MS2 predicts that Pt3Cu [Cmmm] has a cell volume of 113.0 Å³ and a number of atoms in the cell of 8. DFT (PBEsol) gives B2 CaTl a cell volume V (2 atoms) of 55.76 Å³ and a volume per atom of 27.88 Å³. MACE-MPA-0+D3(BJ) (machine-learned potential) predicts that TeSeO4 [Pmm2] has a unit cell volume of 191.2 Å³, a number of formula units Z of 2 and a volume per atom of 15.93 Å³. DFT (r2SCAN) gives RhSbSe [P213] a unit cell volume (12 atoms) of 241.1 Å³ and a volume per atom of 20.09 Å³. DFT (r2SCAN) predicts that Co3ZnAl2 [P4/mmm] has a conventional cell volume (6 atoms) of 67.71 Å³ and a volume per atom of 11.28 Å³. PBE+U predicts that BaMnF5 [P212121] has a unit-cell volume of 444.4 Å³, a number of atoms in the cell of 28 and a volume per atom of 15.87 Å³. PET-OMat-S (machine-learned potential) gives AuCrS2 [R-3m] a volume of the unit cell (hexagonal axes, Z = 3) of 232.5 Å³ and a volume per atom of 19.37 Å³. DFT (r2SCAN) gives Y2CF [P2/m] a unit-cell volume of 144.6 Å³ and a number of atoms in the cell of 8. r²SCAN+rVV10 predicts that AgInI4 [I-4] has a volume of the conventional unit cell (Z = 2) of 480.1 Å³ and a volume per atom of 40.01 Å³. DFT (r2SCAN) gives CsKO8BrCl [R3m] a volume of the conventional unit cell (hexagonal axes) of 637.2 Å³ and a number of formula units Z of 3. r²SCAN+rVV10 predicts that Sb2I2F11 [C2] has a cell volume V of 514.8 Å³, a number of formula units Z of 2 and a volume per atom of 17.16 Å³. DFT (PBEsol) predicts that Mg2In2O5 [R3m] has a unit cell volume (hexagonal axes, Z = 3) of 349.7 Å³.